Computed values

Q: What does DFT-r2SCAN give for KCu4S3 in #123?
A: The net magnetic moment is 0.0 μB per atom.

Q: What does DFT-HSE06 give for Sr2MnTeO6 in #14?
A: The net magnetic moment is 0.0 μB per atom.

Task: estimate the DFT-r2SCAN result for ScPtGa in #189.
Answer: net magnetic moment 0.0 μB per atom

Q: What does r²SCAN+U give for CoF2 in C2/m (remark: the magnetic order is undecided)?
A: The net magnetic moment is 0.6 μB per atom.

Q: What does r²SCANh give for RbCaSb in #129?
A: The net magnetic moment is 0.0 μB per atom.

Task: estimate the r²SCAN+rVV10 result for LiSrBi in F-43m.
Answer: net magnetic moment 0.0 μB per atom

Q: What does DFT-r2SCAN give for YIr2In7 in #139?
A: The net magnetic moment is 0.0 μB per atom.

Q: What does PBE+U give for YBi3Cr4O14 in R-3m?
A: The net magnetic moment is 0.4 μB per atom.

Task: estimate the DFT-r2SCAN result for CeThOsIr in Amm2.
Answer: net magnetic moment 0.0 μB per atom

Task: estimate the DFT-PBE result for TlSmSe2 in R-3m (remark: 4f moments left out).
Answer: net magnetic moment 0.0 μB per atom

Task: estimate the DFT-r2SCAN result for Na2BaZrS4 in #122.
Answer: net magnetic moment 0.0 μB per atom

Task: estimate the PBE0 result for Cs2LiAlCl6 in Fm-3m.
Answer: net magnetic moment 0.0 μB per atom

Q: What does r²SCAN+rVV10 give for Cs2LuAuI6 in #225?
A: The net magnetic moment is 0.0 μB per atom.

Q: What does HSE06+D3 give for TlCuI2 in #119?
A: The net magnetic moment is 0.0 μB per atom.

Q: What does DFT-r2SCAN give for Rb2CoMnO4 in I-4?
A: The net magnetic moment is 0.0 μB per atom.

Q: What does r²SCAN+rVV10 give for NbNi8Te2 in #147 (remark: the magnetic order is undecided)?
A: The net magnetic moment is 0.0 μB per atom.